F4MnSn in C2 by r²SCAN+U+rVV10 -> exfoliation energy 27.5 meV/Å², exfoliation energy 66 meV/atom, exfoliation energy without relaxing the layer 39.2 meV/Å²